First-principles data

Pd5GeSb [P4/mmm]; DFT (r2SCAN); B0 161 GPa
Ca2Pd3Ga4 [Fmmm]; DFT (r2SCAN); volume 18.9 Å3/atom